DFT results

## Hf3HgB5H (P-3m1)
r2SCAN meta-GGA results
density: 11.72 g/cm³
energy above competing phases: 48 meV/atom
cohesive energy: 6.12 eV/atom
states at Fermi level: 0.11 per eV per atom

## La₂O₂Se (P3̄m1)
r²SCAN+rVV10 results
density: 6.27 g/cm³
energy above competing phases: -113 meV/atom
cohesive energy: 6.80 eV/atom

## Y₂IrAlH₁₂ (I4̄2d)
r2SCAN meta-GGA results
density: 4.31 g/cm³
cohesive energy: 3.38 eV/atom

## Ca₂PbSiN₄ (I4̄2m)
r2SCAN meta-GGA results
density: 5.12 g/cm³
energy above competing phases: 381 meV/atom
cohesive energy: 4.44 eV/atom

## MgSn₂WO₆ (R3)
r2SCAN meta-GGA results
density: 5.46 g/cm³
energy above competing phases: 74 meV/atom
cohesive energy: 5.40 eV/atom

## NaBaAgSnTeS₃ (P1)
r2SCAN meta-GGA results
density: 4.523 g/cm³
mean distance to the nearest neighbour: 2.609 Å
lattice constant a: 6.470 Å
lattice constant b: 6.528 Å
lattice constant c: 6.762 Å
mean distance from S to its 3 nearest neighbours: 2.622 Å

## amorphous Ti63Al20La17 oxide
r²SCAN+rVV10 results
remark: a learned potential made the glass
density: 4.355 g/cm³
Young's modulus: 125.795 GPa
mean coordination of the cations: 5.830
mean bond length: 2.064 Å
formation energy: -3.399 eV/atom

## amorphous Co₃₇Fe₃₀B₂₈C₅ (at.%)
r2SCAN meta-GGA results
remark: a learned potential made the glass
density: 7.54 g/cm³